## GdSiBO$_{5}$ [P3$_{1}$]
DFT (r2SCAN) results
separation of the valence-band edges of the two spin channels: 0.01 eV